Simulation summary

Within DFT (r2SCAN), hexagonal Nb5Pt3O in P63/mcm is found to have a density of 12.69 g/cm³, an energy above competing phases of 26 meV/atom, a cohesive energy of 6.75 eV/atom and a states at Fermi level of 0.74 per eV per atom.
Within DFT (r2SCAN), Hf3Fe2Zn in P4/mmm is found to have a sizes of spin moments (with spin-orbit coupling, Fe) of 1.42 μB.
tetragonal BaFeSi3 in I4mm was studied in PBEsol+DMFT, where its largest lasting moment of a d shell in the paramagnet equals 0.583 μB, its largest instantaneous moment of a d shell equals 1.786 μB and its mass enhancement of the quasiparticles equals 1.484.
Within r2SCAN shifted to the HSE06 gap, tetragonal Cs2CaH2F2 in I4/mmm is found to have a refractive index at long wavelengths of 1.62, an electronic permittivity of 2.63, a refractive index at 589 nm of 1.65, a birefringence at long wavelengths of 0.005, a birefringence at 589 nm of 0.007 and a Abbe number of 29.
Within r2SCAN+rVV10, α-ZrI2 is found to have a mean Bader basin volume (Zr) of 17.4 Å³ and a mean Bader basin volume (I) of 39.6 Å³.
Within DFT (r2SCAN), triclinic Na6(AsF6)F6 in P-1 is found to have a nearest neighbours (As–F) of 1.74 Å, a nearest neighbours (F–F) of 2.03 Å and a nearest neighbours (Na–F) of 2.15 Å.
Within DFT (r2SCAN), orthorhombic Pd4Ag in Immm is found to have a formation energy of -0.01 eV/atom.
tetragonal Ac3O4At in P4/mmm was studied in DFT (r2SCAN), where its calculated least direct gap equals 3.15 eV, its calculated band gap with spin-orbit coupling equals 2.61 eV and its calculated least direct gap with spin-orbit coupling equals 2.69 eV.